Simulation summary

crystal; space group; case; method; calculated least direct gap [eV]
Ba₂CaO₆Se; Fm-3m; -; HSE06 hybrid DFT; 4.26
Cs2NaSb; Cmcm; -; HSE06 hybrid DFT; 1.19
Cl₉GeK₃Mn₂; P-3m1; -; HSE06 hybrid DFT; 4.13
Li₂MoO₆Te; P2₁/c; on the r2SCAN structure; LC-ωPBE; 9.65